Simulation summary

According to Boltzmann equation in r²SCAN+rVV10, Tl2BaSe2 (R-3m, no. 166) (temperature: 300) has a mean lattice thermal conductivity in r2SCAN with dispersion forces at 300 K of 1.04 W/(m K), a lattice thermal conductivity in its worst direction at 300 K by the Boltzmann equation in r2SCAN of 0.90 W/(m K), a ratio of the best direction's lattice thermal conductivity to the worst's at 300 K by the Boltzmann equation in r2SCAN of 1.22, a mean width of the phonons, as a share of their frequency, at 300 K by the Boltzmann equation in r2SCAN of 4.10 % and a share of the lattice thermal conductivity that is tunnelling between modes at 300 K by the Boltzmann equation in r2SCAN of 11.00 %.
According to Boltzmann equation in r²SCAN+rVV10, Sc2Ni2SnTe (P-4m2, no. 115) (temperature: 300) has a mean lattice thermal conductivity in r2SCAN with dispersion forces at 300 K of 11.5 W/(m K), a lattice thermal conductivity in its worst direction at 300 K by the Boltzmann equation in r2SCAN of 11.45 W/(m K), a ratio of the best direction's lattice thermal conductivity to the worst's at 300 K by the Boltzmann equation in r2SCAN of 1.02, a mean width of the phonons, as a share of their frequency, at 300 K by the Boltzmann equation in r2SCAN of 0.53 % and a share of the lattice thermal conductivity that is tunnelling between modes at 300 K by the Boltzmann equation in r2SCAN of 0.74 %.
According to Boltzmann equation in r²SCAN+rVV10, Cs3AlBi2 (C2/m, no. 12) (temperature: 300) has a mean lattice thermal conductivity in r2SCAN with dispersion forces at 300 K of 0.26 W/(m K), a lattice thermal conductivity in its worst direction at 300 K by the Boltzmann equation in r2SCAN of 0.22 W/(m K), a ratio of the best direction's lattice thermal conductivity to the worst's at 300 K by the Boltzmann equation in r2SCAN of 1.39, a mean width of the phonons, as a share of their frequency, at 300 K by the Boltzmann equation in r2SCAN of 4.60 % and a share of the lattice thermal conductivity that is tunnelling between modes at 300 K by the Boltzmann equation in r2SCAN of 27.02 %.